With DFT-PBEsol, we obtain for BeHg<sub>3</sub>Zn<sub>2</sub>S<sub>6</sub> (Cm) a cell volume (24 atoms) of 511.5 Å³ and a volume per atom of 21.31 Å³.